Simulation summary

HfNbB4 (space group P6/mmm) | DFT (r2SCAN) | unit cell volume 57.24 Å³ | number of atoms in the cell 6 | volume per atom 9.540 Å³